Computed values

Q: What does r²SCAN+rVV10 give for the 189Os Mössbauer spectrum of La3OsCl3 [P21/m]?
A: The Os isomer shift relative to a ¹⁸⁹Ir source is -3.32 mm/s.

Q: What does r²SCAN+rVV10 give for the Mössbauer hyperfine parameters of 189Os in monoclinic silver lead osmium chloride Ag2PbOsCl8 [P2/m]?
A: The Os isomer shift relative to a ¹⁸⁹Ir source is 1.14 mm/s.